Calculated properties

InScCa2O (No. 123) was studied in HSE, where its calculated electronic band gap equals 0.00 eV.